1. Na₃BaHg₂ (space group P6/mmm, #191): r2SCAN, for the best-conducting or the mean polarisation lowest plasmon excitation energy (polarization-averaged or polarized along the best-conducting direction) 6.01 eV